DFT results

Task: estimate the HSE result for BeZnPb$_{2}$Sb$_{2}$As$_{2}$ in P1, no. 1.
Answer: unit cell volume (Z = 1) 222.4 Å³

Task: estimate the SevenNet-l3i5 (machine-learned potential) result for SrAu$_{2}$Al$_{3}$ in P6/mmm, no. 191.
Answer: unit cell volume 124.3 Å³ and number of formula units Z 1

Task: estimate the r²SCAN result for ScFe$_{2}$Ge$_{2}$ in Pbcm, no. 57.
Answer: unit cell volume 289.8 Å³ and number of atoms in the cell 20

Q: What does BEEF-vdW give for WMo$_{2}$STe$_{3}$Se$_{2}$ in Cm, no. 8?
A: The cell volume V (Z = 2) is 446.7 Å³.

Task: estimate the r2SCAN+D3(BJ) result for CuAgGeS$_{2}$Te in P1, no. 1.
Answer: unit cell volume 135.0 Å³, number of atoms in the cell 6 and volume per atom 22.49 Å³

Task: estimate the GGA-PBE result for Li2HOI in Pnma.
Answer: volume of the conventional unit cell (Z = 4) 392.9 Å³ and volume per atom 19.65 Å³

Q: What does GGA-PBE give for NaInF4 in R-3m?
A: The conventional cell volume (hexagonal axes, Z = 3) is 241.2 Å³.

Q: What does r²SCAN give for TlGeI$_{3}$ in Cmcm, no. 63?
A: The cell volume is 745.1 Å³, the number of formula units Z is 4 and the volume per atom is 37.26 Å³.